Simulation summary

With r²SCAN, we obtain for YMnPd6 in P4/mmm a calculated band gap of 0.00 eV.

Calculations on holes in In2TeSe2 in I41md with r²SCAN + SOC yield a Seebeck coefficient at 600 K (doping 1e+18 per cm³) of 601 μV/K, a Seebeck coefficient at 600 K (doping 1e+19 per cm³) of 405 μV/K, a Seebeck coefficient at 600 K (doping 1e+20 per cm³) of 227 μV/K and a Seebeck coefficient at 600 K (doping 1e+21 per cm³) of 102 μV/K.